Calculated properties

Q: What does r²SCAN+rVV10 give for C6H4CuN4O2 (P21/c)?
A: The cell volume (68 atoms) is 703.1 Å³.

Q: What does PBEsol give for Na2Ga2GeS6 (Fdd2)?
A: The unit cell volume (Z = 8) is 2057 Å³.